{"formula": "rhombohedral Li2Lu2PbPd2Si", "sg": "R3m", "xc": "PET-OMat-S (machine-learned potential)", "K0 [GPa]": 86}
{"formula": "Co3Ni2", "sg": "P4/mmm", "xc": "DFT-r2SCAN", "n(Co 3d) per atom summed over filled states": 7.7, "DOS-weighted average of E − EF over occupied Co 3d states [eV]": -2.99, "n(Ni 3d) per atom summed over filled states": 8.8, "DOS-weighted average of E − EF over occupied Ni 3d states [eV]": -2.42}